Computed values

With r²SCAN, we obtain for Fr3Na2F5 [I4/mmm] a distance to the convex hull of 17 meV/atom, a theoretical density of 6.04 g cm⁻³ and a ΔEf with SOC of -2.822 eV atom⁻¹.